[r2SCAN] melt-quenched amorphous Cu0.62Y0.38 (remark: a learned potential made the glass; this method failed its lab check): total thermal conductivity (100 K) = 2.15 W/(m K), total thermal conductivity (150 K) = 3.06 W/(m K), total thermal conductivity (200 K) = 3.95 W/(m K), total thermal conductivity (250 K) = 4.83 W/(m K), total thermal conductivity (400 K) = 7.44 W/(m K), total thermal conductivity (500 K) = 9.16 W/(m K)
[r2SCAN] melt-quenched amorphous Ni0.63Si0.28Cu0.09 (remark: a learned potential made the glass; some cells are partly ordered; this method failed its lab check): total thermal conductivity (600 K) = 13.4 W/(m K)